Task: estimate the DFT (r2SCAN) result for CaRh3As2 (C2/m, #12).
Answer: unit cell volume 605.5 Å³, number of formula units Z 6 and volume per atom 16.82 Å³

Q: What does PET-OMat-S (machine-learned potential) give for SrSn3Se4 (Cmmm, #65)?
A: The volume of the conventional unit cell (Z = 2) is 464.1 Å³.

Task: estimate the DFT (PBEsol) result for RhAg (P-3m1, #164).
Answer: unit-cell volume (4 atoms) 60.14 Å³

Q: What does DFT (r2SCAN) give for LaLu5IrS2 (Amm2, #38)?
A: The conventional cell volume is 417.3 Å³ and the number of atoms in the cell is 18.

Q: What does r2SCAN+SOC give for BaCu2Sn2 (C2/m, #12)?
A: The volume of the conventional unit cell is 243.6 Å³, the number of atoms in the cell is 10 and the volume per atom is 24.36 Å³.

Q: What does r2SCAN+rVV10 give for InMoN2 (P-3m1)?
A: The cell volume (Z = 2) is 103.4 Å³.

Task: estimate the HSE03 result for Sn4GeSi3 (Pmm2, #25).
Answer: unit cell volume 220.1 Å³ and number of formula units Z 1

Task: estimate the DFT (r2SCAN) result for InGaAl2N3P (Pm, #6).
Answer: cell volume V 111.1 Å³ and number of formula units Z 1

Q: What does DFT (r2SCAN) give for Ca2MgCu4 (I4/mcm, #140)?
A: The unit-cell volume is 573.1 Å³ and the number of atoms in the cell is 28.

Task: estimate the DFT (PBEsol) result for Cu2ZnSnSe3Te (Cm, #8).
Answer: unit cell volume 383.6 Å³ and number of atoms in the cell 16

Q: What does DFT (r2SCAN) give for β-DyAl3?
A: The cell volume V (hexagonal axes) is 1141 Å³ and the number of atoms in the cell is 60.

Q: What does DFT (r2SCAN) give for CuTe (R3m)?
A: The conventional cell volume (hexagonal axes, Z = 9) is 387.0 Å³.

Task: estimate the MACE-MPA-0 (machine-learned potential) result for CaAuIn2 (Cmcm, #63).
Answer: cell volume 391.9 Å³ and number of formula units Z 4

Q: What does r2SCAN+rVV10 give for HoOCl (P4/nmm, #129)?
A: The conventional cell volume (6 atoms) is 97.38 Å³.

Task: estimate the PET-OMat-S+D3(BJ) (machine-learned potential) result for AlBN2 (P3m1, #156).
Answer: volume of the unit cell (Z = 1) 32.81 Å³

Task: estimate the DFT (r2SCAN) result for La6AgBi5 (C2/m).
Answer: cell volume 869.5 Å³, number of atoms in the cell 24 and volume per atom 36.23 Å³

Task: estimate the r2SCAN+D4 result for C4O2S4 (P21/c).
Answer: unit-cell volume (20 atoms) 331.0 Å³

Task: estimate the DFT (r2SCAN) result for Li2LaAgI6 (P-3m1, #164).
Answer: volume of the conventional unit cell (Z = 1) 530.3 Å³ and volume per atom 53.03 Å³

Task: estimate the DFT (r2SCAN) result for KWO2N (P4mm).
Answer: volume of the unit cell 73.35 Å³ and number of atoms in the cell 5

Q: What does rVV10 give for Re2S2SeTe (P3m1, #156)?
A: The volume of the conventional unit cell is 253.0 Å³ and the number of formula units Z is 2.

Q: What does DFT (r2SCAN) give for LiCu2Ag2Zn4 (Immm, #71)?
A: The unit cell volume (18 atoms) is 251.8 Å³.

Task: estimate the MS0 result for CsRbLiCdF6 (F-43m, #216).
Answer: unit-cell volume 634.6 Å³, number of atoms in the cell 40 and volume per atom 15.86 Å³

Q: What does PET-OMAD-S (machine-learned potential) give for Ba3ZrTi2O9 (Pmm2, #25)?
A: The cell volume (15 atoms) is 201.7 Å³ and the volume per atom is 13.45 Å³.

Task: estimate the DFT (r2SCAN) result for MnN (P63/mmc).
Answer: cell volume V (4 atoms) 42.92 Å³ and volume per atom 10.73 Å³

Task: estimate the DFT (r2SCAN) result for MnWO4 (I4_1md, #109).
Answer: unit cell volume 275.5 Å³ and number of formula units Z 4

Task: estimate the DFT (r2SCAN) result for MAX-phase Mo2GaC.
Answer: volume of the conventional unit cell 105.9 Å³ and number of atoms in the cell 8

Q: What does DFT (r2SCAN) give for NbSi4C5 (P3m1)?
A: The conventional cell volume (Z = 1) is 111.4 Å³.

Task: estimate the DFT (r2SCAN) result for NiCr2Se2S2 (C2/m, #12).
Answer: cell volume V 244.9 Å³ and number of formula units Z 2

Task: estimate the DFT (r2SCAN) result for PuNi2Si2 (I4/mmm).
Answer: volume of the unit cell (10 atoms) 150.0 Å³

Task: estimate the r2SCAN+SOC result for SnSi4Ge2C3 (Cm, #8).
Answer: volume of the unit cell 302.2 Å³ and number of atoms in the cell 20

Q: What does BEEF-vdW give for TaIrPtZn (I-4m2, #119)?
A: The volume of the unit cell (Z = 2) is 123.7 Å³.

Task: estimate the DFT (r2SCAN) result for La2LuAlO6 (C2/m).
Answer: volume of the conventional unit cell 255.2 Å³ and number of formula units Z 2